First-principles data

EuCoTeO6 (P-31c) by r2SCAN+U -> hull distance 0.0 meV atom⁻¹, D_calc 6.53 g cm⁻³, ΔE_f with SOC -1.874 eV/atom
C26H36N4O8Zn (P-1, no. 2) by r2SCAN+rVV10 -> hull distance 127 meV atom⁻¹, atomization energy per atom 4.72 eV/atom, D_calc 1.54 g cm⁻³
sodium americium oxide (Na2AmO3) (C2/c, no. 15) by r2SCAN meta-GGA -> hull distance 0.0 meV atom⁻¹, atomization energy per atom 4.55 eV/atom, D_calc 6.74 g cm⁻³, ΔE_f with SOC -2.453 eV/atom
strontium oxide (SrO) (P6_3/mmc, no. 194) by r2SCAN meta-GGA -> hull distance 91 meV atom⁻¹, atomization energy per atom 5.20 eV/atom, D_calc 5.09 g cm⁻³ [experiment: SrO (Fm-3m): cohesive energy 240 kcal/mol; SrO (cubic, Fm-3m): density 4.99 g/cm³ (single crystal, 300 K)]
potassium lithium neptunium selenide (KLiNpSe3) (P2_1/m, no. 11) by r2SCAN+rVV10 -> hull distance 25 meV atom⁻¹, atomization energy per atom 4.16 eV/atom, D_calc 5.13 g cm⁻³, ΔE_f with SOC -1.561 eV/atom
manganese chromium oxide (Mn5Cr3O16) (Cm, no. 8) by r2SCAN+U -> hull distance 77 meV atom⁻¹, D_calc 4.65 g cm⁻³
FeC6O4Cl2·3H2O (C2/c) by r2SCAN+U+rVV10 -> hull distance 200 meV atom⁻¹, D_calc 2.28 g cm⁻³
silver uranium fluoride (AgUF6) (R-3, no. 148) by r2SCAN+U -> hull distance 9 meV atom⁻¹, D_calc 5.41 g cm⁻³
cesium manganese zirconium fluoride (CsMnZrF7) (Cmcm, no. 63) by r2SCAN+U -> hull distance 0.0 meV atom⁻¹, D_calc 4.33 g cm⁻³
barium cerium zinc sulfide (BaCe2ZnS5) (I4/mcm, no. 140) by r2SCAN meta-GGA -> hull distance 3 meV atom⁻¹, atomization energy per atom 5.04 eV/atom, D_calc 4.98 g cm⁻³
CaGd2Po4 (P2/m, no. 10) by r2SCAN+rVV10 -> hull distance 15 meV atom⁻¹, atomization energy per atom 4.33 eV/atom, D_calc 7.65 g cm⁻³, ΔE_f with SOC -1.281 eV/atom
C4H9CaCl2N3O11 (P-1, no. 2) by r2SCAN+rVV10 -> hull distance 613 meV atom⁻¹, atomization energy per atom 4.05 eV/atom, D_calc 2.10 g cm⁻³
51R-SiC (R3m, no. 160) by r2SCAN meta-GGA -> hull distance 0.0 meV atom⁻¹, atomization energy per atom 6.44 eV/atom, D_calc 3.22 g cm⁻³ [experiment: density 3.218 g/cm³ (51R, 300 K); SiC (phase not stated): cohesive energy 283 kcal/mol (heat of vaporization)]
NaCrVF6 (P-31c) by r2SCAN+U -> hull distance 14 meV atom⁻¹, D_calc 3.45 g cm⁻³
potassium cobalt molybdenum sulfide (KCoMoS3) (P2_1/m, no. 11) by r2SCAN meta-GGA -> hull distance 41 meV atom⁻¹, atomization energy per atom 4.24 eV/atom, D_calc 3.88 g cm⁻³
IrPSe (Pca2_1, no. 29) by r2SCAN meta-GGA -> hull distance 0.0 meV atom⁻¹, atomization energy per atom 5.10 eV/atom, D_calc 10.1 g cm⁻³, ΔE_f with SOC -0.746 eV/atom [experiment: IrPSe (pyrite-type derivative): density 10.3 g/cm³ (298 K, ordered, X-ray density)]
Cs2BaCl4 (Pbam) by r2SCAN+rVV10 -> hull distance 52 meV atom⁻¹, atomization energy per atom 3.87 eV/atom, D_calc 3.31 g cm⁻³ [experiment: Cs2BaCl4 (I-43d): density 3.75 g/cm³ (Eu-doped)]
La2NiPdO6 (P21/c) by r2SCAN+U -> hull distance 0.0 meV atom⁻¹, D_calc 7.27 g cm⁻³
Ag2SiP2 (I-42d, no. 122) by r2SCAN meta-GGA -> hull distance 0.0 meV atom⁻¹, atomization energy per atom 3.55 eV/atom, D_calc 5.53 g cm⁻³
K2AgCl2F2 (Cmce, no. 64) by r2SCAN meta-GGA -> hull distance 0.0 meV atom⁻¹, atomization energy per atom 3.22 eV/atom, D_calc 3.18 g cm⁻³
intermetallic Mn2FeSn3 (Cmmm, no. 65) by r2SCAN meta-GGA -> hull distance 22 meV atom⁻¹, atomization energy per atom 3.50 eV/atom, D_calc 7.44 g cm⁻³, ΔE_f with SOC -0.011 eV/atom
Sr12P6O (R-3, no. 148) by r2SCAN+rVV10 -> hull distance 121 meV atom⁻¹, atomization energy per atom 3.73 eV/atom, D_calc 3.44 g cm⁻³
Ag3AsSe3 (C2/c) by r2SCAN meta-GGA -> hull distance 6 meV atom⁻¹, atomization energy per atom 2.87 eV/atom, D_calc 6.24 g cm⁻³
sodium chromium uranium selenide (Na2CrU2Se6) (C2/m, no. 12) by r2SCAN+rVV10 -> hull distance 69 meV atom⁻¹, atomization energy per atom 4.45 eV/atom, D_calc 6.03 g cm⁻³, ΔE_f with SOC -1.334 eV/atom